compound, space group, system, functional, result
V3Co9Si4, Pm-3m, "double counting: fixed, bands: pbesol, kelvin: 600", PBEsol+DMFT at 600 K with a fixed double counting, "smaller of the magnetic-ion shares of the valence and conduction band edge states in DMFT, taken as 0 when no gap exists or a wide band sets it 0.00 %"
Ba4Y2Fe2O11, Pmc21, -, r2SCAN+U shifted to the HSE06 gap, calculated blueshift of the absorption onset from the bandgap 0.39 eV; direct absorption onset at α = 10 μm⁻¹ 2.88 eV; direct optical absorption coefficient α at λ = 589 nm 0.00 per μm; ideal PCE at 0.5 μm absorber thickness (direct transitions only) 14.3 %